wurtzite gallium(III) nitride in P63mc, Be-O pair (Be_Ga–O_N); DFT-r2SCAN; E_bind ((Be_Ga-O_N)⁰ from Be_Ga⁻ + O_N⁺, positive = bound): 0.87 eV
wurtzite aluminium nitride, S-Ti pair (S_N–Ti_Al); DFT-r2SCAN; E_bind ((S_N-Ti_Al)²⁺ from S_N⁺ + Ti_Al⁺, positive = bound): -0.47 eV; E_bind ((S_N-Ti_Al)⁺ from S_N⁺ + Ti_Al⁰, positive = bound): 0.55 eV; E_bind ((S_N-Ti_Al)⁰ from S_N⁺ + Ti_Al⁻, positive = bound): 1.48 eV
hexagonal boron nitride, N-H pair (N_B–H_i); DFT-HSE06 (remark: some electrons of N_B–H_i(-3) may be the host's own; N_B–H_i(-3) may not be converged; the host may rearrange around N_B(-1)); E_bind ((N_B-H_i)³⁻ from N_B⁻ + H_i⁻ + e⁻, positive = bound): 2.29 eV
beta-trisilicon tetranitride, Al-O pair (Al_Si–O_i); DFT-HSE06; E_bind ((Al_Si-O_i)⁺ from Al_Si⁰ + O_i⁺, positive = bound): 0.50 eV; E_bind ((Al_Si-O_i)⁰ from Al_Si⁰ + O_i⁰, positive = bound): 0.52 eV; E_bind ((Al_Si-O_i)⁻ from Al_Si⁻ + O_i⁰, positive = bound): 0.40 eV
ordered Hf0.5Zr0.5O2 in Pc, Mg-vacancy pair (Mg_Hf–V_O), ordered alloy phase; DFT-HSE06 (remark: the host may rearrange around Mg_Hf–v_O(+2); a lower state of Mg_Hf–v_O(+2) may be missing; the host may rearrange around Mg_Hf(0)); E_bind ((Mg_Hf-V_O)²⁺ from Mg_Hf⁰ + V_O²⁺, positive = bound): 1.43 eV
zinc-blende indium(III) phosphide in F-43m, S-S pair (S_P–S_P); DFT-HSE06; E_bind ((S_P-S_P)²⁺ from S_P⁺ + S_P⁺, positive = bound): -0.28 eV
α-quartz silicon dioxide in P3221, Al-K pair (Al_Si–K_i); DFT-HSE06; E_bind ((Al_Si-K_i)⁺ from Al_Si⁰ + K_i⁺, positive = bound): 0.51 eV; E_bind ((Al_Si-K_i)⁰ from Al_Si⁻ + K_i⁺, positive = bound): 1.27 eV
bixbyite indium sesquioxide in Ia-3, W-Zr pair (W_In–Zr_In); DFT-HSE06; E_bind (Fermi level at the host's own trapped hole's level, positive = bound): -0.90 eV; E_bind (Fermi energy at mid-gap, positive = bound): -0.90 eV; E_bind (Fermi energy at the conduction band edge, positive = bound): -0.40 eV; E_bind (neutral defects, positive = bound): -0.40 eV
Si2N2O in Cmc21, C on N's site next to a vacancy of N; DFT-r2SCAN (remark: C_N–v_N can rearrange into a lower defect; v_N(0) can rearrange into a lower defect; v_N can rearrange into a lower defect); E_bind ((C_N-V_N)⁻ from C_N⁻ + V_N⁰, positive = bound): 0.44 eV
cubic gallium(III) arsenide, Si-H pair (Si_Ga–H_i); DFT-r2SCAN; E_bind ((Si_Ga-H_i)²⁺ from Si_Ga⁺ + H_i⁺, positive = bound): -0.28 eV; E_bind ((Si_Ga-H_i)⁰ from Si_Ga⁺ + H_i⁻, positive = bound): 1.06 eV
sapphire (aluminium oxide), Ge-O pair (Ge_Al–O_i); DFT-HSE06; E_bind (Fermi energy at mid-gap, positive = bound): 0.50 eV; E_bind (neutral defects, positive = bound): 1.69 eV
monoclinic gallia, Hf-S pair (Hf_Ga–S_O); DFT-HSE06; E_bind ((Hf_Ga-S_O)³⁺ from Hf_Ga⁺ + S_O²⁺, positive = bound): -1.07 eV; E_bind ((Hf_Ga-S_O)⁺ from Hf_Ga⁺ + S_O⁰, positive = bound): -0.56 eV
InGaZnO4 in P2/m, Hf on In's site next to Si on Ga's site, an ordered alloy; DFT-HSE06; E_bind ((Hf_In-Si_Ga)²⁺ from Hf_In⁺ + Si_Ga⁺, positive = bound): -0.13 eV
zircon-type ZrSiO4, La-N pair (La_Zr–N_O); DFT-r2SCAN; E_bind ((La_Zr-N_O)⁺ from La_Zr⁻ + N_O²⁺, positive = bound): 0.79 eV; E_bind ((La_Zr-N_O)⁰ from La_Zr⁻ + N_O⁺, positive = bound): 0.29 eV; E_bind ((La_Zr-N_O)⁻ from La_Zr⁻ + N_O⁰, positive = bound): -0.17 eV; E_bind ((La_Zr-N_O)²⁻ from La_Zr⁻ + N_O⁻, positive = bound): -0.61 eV
4H-carborundum in P63mc, B-C pair (B_C–C_i); DFT-r2SCAN (remark: B_C–C_i(+1) has rearranged away from the named sites); E_bind ((B_C-C_i)⁺ from B_C⁻ + C_i²⁺, positive = bound): 3.30 eV
monoclinic zirconium oxide, C-Ca pair (C_O–Ca_Zr); DFT-HSE06 (remark: the host may rearrange around C_O–Ca_Zr(+2); the host may rearrange around C_O(+4)); E_bind ((C_O-Ca_Zr)²⁺ from C_O⁴⁺ + Ca_Zr²⁻, positive = bound): 2.38 eV
monoclinic hafnium dioxide, C-F pair (C_O–F_O); DFT-r2SCAN; E_bind ((C_O-F_O)⁴⁺ from C_O³⁺ + F_O⁺, positive = bound): -0.53 eV; E_bind ((C_O-F_O)²⁺ from C_O⁺ + F_O⁺, positive = bound): 0.05 eV; E_bind ((C_O-F_O)⁻ from C_O²⁻ + F_O⁺, positive = bound): 0.73 eV
CuAu-I ordered InGaAs2 in P-4m2, Si on Ga's site next to a vacancy of Ga, an ordered alloy; DFT-r2SCAN (remark: Si_Ga–v_Ga(-2) can rearrange into a lower defect; Si_Ga–v_Ga can rearrange into a lower defect; v_Ga can rearrange into a lower defect); E_bind ((Si_Ga-V_Ga)²⁻ from Si_Ga⁺ + V_Ga³⁻, positive = bound): 0.86 eV
zinc-blende ZnSe in F-43m, Cl on Se's site next to a vacancy of Se; DFT-r2SCAN; E_bind ((Cl_Se-V_Se)³⁺ from Cl_Se⁺ + V_Se²⁺, positive = bound): -0.70 eV
rutile germanium oxide, As-vacancy pair (As_Ge–V_Ge); DFT-HSE06 (remark: As_Ge–v_Ge can rearrange into a lower defect; v_Ge can rearrange into a lower defect); E_bind ((As_Ge-V_Ge)²⁻ from As_Ge⁺ + V_Ge³⁻, positive = bound): 1.62 eV
cubic CaF2 (calcium difluoride) in Fm-3m, Na-vacancy pair (Na_Ca–V_Ca); DFT-HSE06 (remark: Na_Ca–v_Ca(-3) may not be converged); E_bind ((Na_Ca-V_Ca)³⁻ from Na_Ca⁻ + V_Ca²⁻, positive = bound): -1.02 eV
cubic C (carbon) in Fd-3m, As-O pair (As_C–O_C); DFT-r2SCAN; E_bind ((As_C-O_C)²⁺ from As_C⁺ + O_C⁺, positive = bound): -0.11 eV; E_bind ((As_C-O_C)⁺ from As_C⁺ + O_C⁰, positive = bound): 1.36 eV
rutile (titania), Ga-Nb pair (Ga_Ti–Nb_Ti); DFT-HSE06 (remark: sensitive to the host's soft mode); E_bind ((Ga_Ti-Nb_Ti)⁺ from Ga_Ti⁰ + Nb_Ti⁺, positive = bound): 0.01 eV; E_bind ((Ga_Ti-Nb_Ti)⁰ from Ga_Ti⁻ + Nb_Ti⁺, positive = bound): 0.00 eV; E_bind ((Ga_Ti-Nb_Ti)⁻ from Ga_Ti⁻ + Nb_Ti⁰, positive = bound): 0.09 eV
2H-tungsten disulphide, Re-H pair (Re_W–H_i); DFT-r2SCAN (remark: the donor level of Re_W is probably too deep); E_bind ((Re_W-H_i)²⁺ from Re_W⁺ + H_i⁺, positive = bound): -0.40 eV; E_bind ((Re_W-H_i)⁰ from Re_W⁰ + H_i⁰, positive = bound): 1.12 eV
B4 zinc(II) oxide, F-H pair (F_O–H_i); DFT-HSE06; E_bind ((F_O-H_i)⁰ from F_O⁺ + H_i⁺ + 2 e⁻, positive = bound): -0.29 eV
zinc-blende Si0.5Ge0.5, B-H pair (B_Si–H_i), ordered alloy phase; DFT-r2SCAN (remark: B_Si–H_i(0) can rearrange into a lower defect; B_Si(-1) can rearrange into a lower defect); E_bind ((B_Si-H_i)⁰ from B_Si⁻ + H_i⁺, positive = bound): 0.91 eV
rhombohedral lanthanum aluminum oxide, Hf-vacancy pair (Hf_Al–V_Al); DFT-HSE06 (remark: the host may rearrange around Hf_Al–v_Al(+2); the host may rearrange around v_Al(+1); a level of Hf_Al–v_Al may be missing); E_bind ((Hf_Al-V_Al)²⁺ from Hf_Al⁺ + V_Al⁺, positive = bound): -0.02 eV
zinc-blende aluminium arsenide, C-vacancy pair (C_As–V_Al); DFT-r2SCAN (remark: C_As–v_Al can rearrange into a lower defect; v_Al can rearrange into a lower defect); E_bind ((C_As-V_Al)⁻ from C_As⁻ + V_Al⁰, positive = bound): -0.25 eV; E_bind ((C_As-V_Al)²⁻ from C_As⁻ + V_Al⁻, positive = bound): -0.49 eV; E_bind ((C_As-V_Al)³⁻ from C_As⁻ + V_Al²⁻, positive = bound): -0.73 eV